According to PBEsol, potassium bisulfide [P2<sub>1</sub>/m, no. 11] has a unit cell volume of 132.7 Å³ and a number of atoms in the cell of 6. According to PBE, Fe<sub>2</sub>ScIn<sub>3</sub>S<sub>8</sub> [R-3m, no. 166] has a unit cell volume (hexagonal axes, 42 atoms) of 901.3 Å³. At the HSEsol level, Sr<sub>3</sub>TiSiO<sub>7</sub> [I4mm, no. 107] shows a unit cell volume of 280.3 Å³ and a number of formula units Z of 2. According to r²SCAN, FeRuP<sub>2</sub> [Imm2, no. 44] has a unit cell volume of 100.9 Å³ and a number of formula units Z of 2. According to PBE+D3, Zn<sub>3</sub>S<sub>2</sub>Se [P3m1, no. 156] has a unit cell volume (6 atoms) of 123.9 Å³. At the r²SCAN level, AcSnO [P4/nmm, no. 129] shows a unit cell volume of 153.3 Å³ and a number of atoms in the cell of 6. At the MACE-MPA-0 (machine-learned potential) level, Ba<sub>4</sub>PbHf<sub>5</sub>O<sub>15</sub> [P4/mmm, no. 123] shows a unit cell volume of 369.3 Å³, a number of atoms in the cell of 25 and a volume per atom of 14.77 Å³. At the PBEsol level, SnSi7 [P-4m2] shows a unit cell volume of 172.8 Å³, a number of formula units Z of 1 and a volume per atom of 21.61 Å³. At the r²SCAN level, Tb<sub>2</sub>ThAl<sub>6</sub> [P6/mmm, no. 191] shows a unit cell volume of 194.7 Å³ and a number of atoms in the cell of 9. According to HSE06, SnGeSe<sub>4</sub> [Cmmm, no. 65] has a unit cell volume of 310.3 Å³, a number of formula units Z of 2 and a volume per atom of 25.86 Å³. At the PBEsol level, MoPd<sub>4</sub>Ag [Pmmm, no. 47] shows a unit cell volume of 89.19 Å³, a number of atoms in the cell of 6 and a volume per atom of 14.87 Å³. According to PET-OMAD-S (machine-learned potential), BaCaSe<sub>2</sub> [P4/mmm, no. 123] has a unit cell volume of 124.0 Å³ and a number of formula units Z of 1. At the r²SCAN level, HfRu3Al2 [P-3m1] shows a unit cell volume of 174.5 Å³ and a number of formula units Z of 2. At the PBEsol level, cesium dititanate [C2/m, no. 12] shows a unit cell volume of 315.9 Å³ and a number of atoms in the cell of 18. At the r2SCAN+rVV10 level, Ag<sub>2</sub>Cd<sub>5</sub>In<sub>4</sub>Se<sub>12</sub> [P2<sub>1</sub>, no. 4] shows a unit cell volume (Z = 2) of 1297 Å³. At the mBEEF level, BaMg<sub>2</sub>N<sub>2</sub> [P-3m1, no. 164] shows a unit cell volume (Z = 1) of 77.96 Å³.